First-principles data

[r2SCAN] Hf₅SnSb₂ in I4/mcm: E above hull = 6 meV per atom, cohesive energy (E_coh) = 5.53 eV atom⁻¹, DOS at the Fermi level = 0.58 per eV per atom, γ_bare = 10.88 mJ/(mol K²), ρ = 12.11 g/cm3, DFT+SOC formation energy = -0.513 eV atom⁻¹
[r2SCAN+rVV10] SiBOxNy glass (Si:B = 82:18, O:N = 75:25) (remark: a learned potential made the glass; the cells have voids): phonon entropy at 300 K = 1.47 k_B per atom, energy of zero-point motion = 111 meV per atom
[PBEsol+DMFT] FeSi₂ in Fm-3m: electronic specific heat coefficient C_el/T = 9.162 mJ/(mol K²)
[PBEsol+DMFT] 1T-NbSe2 in P-3m1, at 4 GPa: electronic specific heat coefficient C_el/T = 4.371 mJ/(mol K²); vs experiment: NbSe2 (P63/mmc) at ambient pressure: Sommerfeld coefficient = 20.49 mJ/(mol K²)
[PBEsol+DMFT] V₂AlC in R-3m, using the Ti₂AlC cell parameters: electronic specific heat coefficient C_el/T = 9.912 mJ/(mol K²); vs experiment: unstrained V2AlC (MAX phase, P63/mmc): Sommerfeld coefficient = 9.08 mJ/(mol K²) (low-temperature heat capacity)
[r2SCAN+rVV10] amorphous Ge20Te52S28 (remark: a learned potential made the glass): phonon entropy at 300 K = 5.06 k_B per atom, energy of zero-point motion = 27.9 meV per atom
[PET-OMat, harmonic, at constant volume, on a structure that the potential relaxed and DFT didn't] Ir₂WO₇ in P2₁: harmonic vibrational heat capacity at T = 298 K using a machine-learning force field (MLFF) = 181 J/(mol K)
[PBEsol+DMFT] Mo₂RuNiSi₂ in R3m: electronic specific heat coefficient C_el/T = 26.574 mJ/(mol K²)
[r2SCAN] Ir₃Ge₇ in Im-3m: heat capacity at constant pressure (T = 300 K) = 240 J/(mol K), heat capacity per unit mass at 300 K = 0.221 kJ/(kg K), electronic contribution to the heat capacity = 1 J/(mol K)
[r2SCAN] Mg₂Cu₂Ge in C2/c: E above hull = 95 meV per atom, cohesive energy (E_coh) = 3.16 eV atom⁻¹, DOS at the Fermi level = 0.25 per eV per atom, γ_bare = 2.90 mJ/(mol K²), ρ = 5.19 g/cm3
[r2SCAN] CuPdAsO₆ in P-31c: E above hull = 81 meV per atom, cohesive energy (E_coh) = 3.85 eV atom⁻¹, DOS at the Fermi level = 0.30 per eV per atom, γ_bare = 6.39 mJ/(mol K²), ρ = 6.32 g/cm3
[r2SCAN] Sc₆Ag₅Au in Cmmm: E above hull = 12 meV per atom, cohesive energy (E_coh) = 3.87 eV atom⁻¹, DOS at the Fermi level = 0.68 per eV per atom, γ_bare = 19.1 mJ/(mol K²), ρ = 7.03 g/cm3, DFT+SOC formation energy = -0.382 eV atom⁻¹